Computed values

Y2C2F (C2/c); r2SCAN; ε″ (interband, 3 eV) 5.5; ε″ (interband, 5 eV) 5.2